- TiNi$_4$Pt$_5$ in No. 123: DFT-PBEsol (remark: doubtful; another spin order may be lower) magnetic moment 2.85 μB/formula unit
- ZrCuIn in No. 216: DFT-PBE net magnetic moment 0.00 μB/formula unit
- Sr3La4C14 in Immm: DFT-r2SCAN net moment 0.00 μB/formula unit
- BaPt$_2$Cd$_4$ in No. 136: DFT-PBE net moment 0.00 μB/formula unit
- HfTa$_2$Fe in No. 123: DFT (LDA) magnetic moment 0.40 μB/formula unit
- KBa6MgBi3Te3 in R3: r2SCAN+rVV10 total spin moment 0.00 μB/formula unit
- FeGaO3 in R32: DFT-PBEsol (remark: not the ground state) M$_{tot}$ per f.u. 4.86 μ_B
- Mn$_2$P$_2$S$_3$Te$_3$ in No. 8: rev-vdW-DF2 (remark: another spin order may be lower) total spin moment 9.03 μB per formula unit